{"compound": "intermetallic Nb₄VSn₂", "space_group": "R3̄m", "method": "r2SCAN", "optical reflectivity R at 450 nm [%]": 52, "optical reflectivity R at 550 nm [%]": 54, "optical reflectivity R at 633 nm [%]": 56, "optical reflectivity R at 650 nm [%]": 56}